Simulation summary

Task: estimate the DFT-r2SCAN result for GaCdZr4 (I422).
Answer: volume of the unit cell 257.0 Å³, number of atoms in the cell 12 and volume per atom 21.42 Å³

Task: estimate the DFT-PBEsol result for TiPbTeO6 (P312).
Answer: volume of the unit cell 125.9 Å³ and number of atoms in the cell 9

Task: estimate the DFT-PBEsol result for MgAl3B8 (Pmmm).
Answer: volume of the unit cell 103.1 Å³ and number of atoms in the cell 12

Task: estimate the MACE-MPA-0 (machine-learned potential) result for GeSc2Te4 (I-4m2).
Answer: volume of the unit cell 414.7 Å³, number of atoms in the cell 14 and volume per atom 29.62 Å³

Task: estimate the SevenNet-0 (machine-learned potential) result for CdAg2GeS2Se2 (Fmm2).
Answer: volume of the unit cell (Z = 4) 817.8 Å³

Task: estimate the DFT-PBEsol result for In5NiPd4 (P4/mmm).
Answer: volume of the unit cell (Z = 1) 167.0 Å³ and volume per atom 16.70 Å³

Q: What does r²SCAN+rVV10 give for magnesium tetraborate (Iba2)?
A: The volume of the unit cell is 912.0 Å³ and the number of atoms in the cell is 96.

Task: estimate the PET-MAD-S 1.6 (machine-learned potential) result for BiGa2Sb (Pmm2).
Answer: volume of the unit cell 488.2 Å³ and number of atoms in the cell 16